DFT results

Ta2FeCo2 in Immm
functional: GGA-PBEsol
cell volume V (Z = 2): 133.2 Å³
volume per atom: 13.32 Å³

Cs3Cu2I5 in Pnma
functional: vdW-DF-cx
unit-cell volume: 1639 Å³
number of formula units Z: 4
volume per atom: 40.97 Å³

hexagonal Cs2Pt in P6_3/mmc, No. 194
functional: GGA-PBEsol
remark: doubtful
unit-cell volume (Z = 2): 212.5 Å³

orthorhombic In2Ga2P3As in Cmm2, No. 35
functional: PET-OMAD-S (machine-learned potential)
conventional cell volume (16 atoms): 373.1 Å³
volume per atom: 23.32 Å³

monoclinic Y3BiTi4O14 in C2/c, No. 15
functional: GGA-PBEsol
unit cell volume (88 atoms): 1033 Å³
volume per atom: 11.74 Å³

Ba6Al4(B6O13)(B6O14)(BO3)2 in P-1
functional: HSE06+D3
unit cell volume: 1398 Å³
number of atoms in the cell: 114

rhombohedral YScO3 in R3, No. 146
functional: GGA-PBEsol
cell volume (hexagonal axes, 30 atoms): 400.9 Å³

V4Ru11Ge5 in R-3m
functional: GGA-PBE
conventional cell volume (hexagonal axes): 829.2 Å³
number of formula units Z: 3
volume per atom: 13.82 Å³

trigonal LuBiCl6 in P312, No. 149
functional: HSE
cell volume (Z = 1): 290.3 Å³

cubic HfO2 in Pa-3, No. 205
functional: r²SCAN
unit cell volume: 137.4 Å³
number of atoms in the cell: 12

triclinic ScAgSn2Se4 in P1, No. 1
functional: GGA-PBEsol
cell volume: 568.5 Å³
number of formula units Z: 3

monoclinic Bi2Sb4SeTe8 in Cm, No. 8
functional: PET-OMat-S+D3(BJ) (machine-learned potential)
unit-cell volume: 961.2 Å³
number of formula units Z: 2